{"formula": "Sc6In3P2N", "sg": "C2/m, monoclinic", "xc": "SOGGA11", "volume of the conventional unit cell (24 atoms) [Å³]": 513.1, "volume per atom [Å³]": 21.38}